[DFT-r2SCAN] ScGa7N8 (scandium gallium nitride) (Cm): Fröhlich effective mass for holes = 1.7 m_0, Fröhlich effective mass for electrons = 0.21 m_0
[DFT-r2SCAN] Sc4MgPd2Zn intermetallic (R-3m): K0 = 90 GPa
[r2SCAN + SOC] gallium(III) sulfide (Ga2S3) (Imm2), electrons: thermopower S with 1e+18 carriers/cm³ at 600 K = -426 μV K⁻¹, thermopower S with 1e+19 carriers/cm³ at 600 K = -236 μV K⁻¹, thermopower S with 1e+20 carriers/cm³ at 600 K = -109 μV K⁻¹
[DFT-r2SCAN] Ca2CuZn3Ge4 (calcium copper zinc germanide) (P-4m2): reflectance at 450 nm = 51 %, reflectance at 550 nm = 45 %, reflectance at 633 nm = 51 %, reflectance at 650 nm = 52 %
[r2SCAN+rVV10] BaLu2Te4 (Pnma): √⟨u_a²⟩ of Ba at 298 K = 0.111 angstrom, root-mean-square displacement of barium atoms along b at 298 K = 0.098 angstrom, square root of the c-axis mean-square displacement (MSD) of Ba at 298 K = 0.111 angstrom, √⟨u_a²⟩ of Lu at 298 K = 0.103 angstrom, root-mean-square displacement of lutetium atoms along b at 298 K = 0.097 angstrom, square root of the c-axis mean-square displacement (MSD) of Lu at 298 K = 0.098 angstrom
[DFT-r2SCAN] K3Na2AgF9 (potassium sodium silver fluoride) (C2/m): site-averaged Ag spin moment (incl. induced contributions) = 0.99 μ_B
[r2SCAN+D3(BJ)] SeTe2 (P1), +1% biaxial strain in (001), no Poisson relaxation: theoretical minimum vertical band gap = 0.538 eV
[HSE06+D3] In4S2Se3Te (Pm), sheet, layer count 2: cleavage energy Ecl = 0.22 J m⁻²